La2Pd6Ge (R-3m) | r²SCAN | energy above hull (E<sub>hull</sub>) 3 meV per atom | energy of cohesion 4.89 eV/atom | D(E<sub>F</sub>) 0.40 per eV per atom | γ<sub>bare</sub> 8.46 mJ/(mol K²) | ρ<sub>calc</sub> 9.58 g/cc